[r2SCAN] Sr2Ni2GeN (Immm, orthorhombic): computed band gap = 0.00 eV
[r2SCAN] dysprosium(III) hydride (P63/mmc, hexagonal): computed band gap = 0.00 eV
[r2SCAN] HoTi2Ga4 (I4/mmm, tetragonal) (remark: 4f levels left out): computed band gap = 0.00 eV
[HSE06] CsFePuCl6 (C2, monoclinic): computed band gap = 3.42 eV
[r2SCAN+rVV10] SnHBr3 (P21/c, monoclinic): computed band gap = 3.06 eV
[HSE06] SrGd2O4 (Pnma, orthorhombic): computed band gap = 5.10 eV
[HSE06] NiIr2O6 (P321, trigonal): computed band gap = 0.00 eV
[r2SCAN] beryllium selenate (I-4, tetragonal): computed band gap = 5.19 eV